DFT results

1. BeHg3Te4 in P-43m, conduction-band electrons: HSE06 + spin-orbit coupling Seebeck coefficient S at T = 300 K and doping concentration 1e+18 cm⁻³ -153 μV K⁻¹, Seebeck coefficient S at T = 300 K and doping concentration 1e+19 cm⁻³ -49 μV K⁻¹